DFT results

Mo2C (Pbcn, #60); r2SCAN meta-GGA; net moment: 0.00 μB/formula unit
Gd6CoTe2 (P-62m, #189); r2SCAN+rVV10; net magnetic moment: 46.59 μB/formula unit
Co3In2B2 (Cmmm, #65); r2SCAN+rVV10 (remark: another spin order may be lower); net magnetic moment: 2.95 μB/formula unit
LiMg8Ag7Sb8 (I-4m2, #119); LAK; net magnetic moment: 0.00 μB/formula unit
PtV2O6 (C2/c); r2SCAN+U; total spin moment: 0.00 μB/formula unit
RbSnIO6 (P312, #149); r2SCAN meta-GGA; magnetic moment: 0.00 μB/formula unit
GaS (R-3m, #166); r2SCAN+rVV10; total magnetic moment: 0.00 μB/formula unit
Hg2TaNbO6 (P3, #143); HSE06 hybrid DFT; total magnetic moment per formula unit: 0.00 μB
Cu2Al2Te3S (C2); r2SCAN+rVV10; net moment: 0.00 μB/formula unit
K2Sc2GeTe5 (R3m, #160); r2SCAN+rVV10; magnetic moment: 0.00 μB per formula unit
LiCo2P2 (I4/mmm, #139); r2SCAN meta-GGA (remark: the magnetic order is undecided); magnetic moment: 0.29 μB per formula unit
Ac2Sn2O7 (Cmc2_1, #36); r2SCAN meta-GGA; magnetic moment: 0.00 μB per formula unit